Zn$_3$Te$_2$Cl$_2$ [I2$_1$3]; PBEsol; effective mass of electrons 0.19 m_0
Cs$_2$UNp$_2$S$_6$ (cesium uranium neptunium sulfide) [C2/m]; r2SCAN+rVV10; effective mass of electrons 1.40 m_0